{"compound": "Pb3Mg3(TeO6)(PO4)2", "space_group": "P321", "system": "electrons", "method": "HSE06 + spin-orbit coupling", "maximum power factor per unit relaxation time (PF/τ) at 300 K [×10¹⁰ W/(m K² s)]": 3.1, "maximum power factor per unit relaxation time (PF/τ) at 600 K [×10¹⁰ W/(m K² s)]": 8.3, "maximum power factor per unit relaxation time (PF/τ) at 900 K [×10¹⁰ W/(m K² s)]": 14}